[HSE06+D3] Au2Bi2O2SSe (P4mm): theoretical smallest direct gap = 1.167 eV
[DFT-r2SCAN] NbV2W7 (P2/m): theoretical band gap = 0.00 eV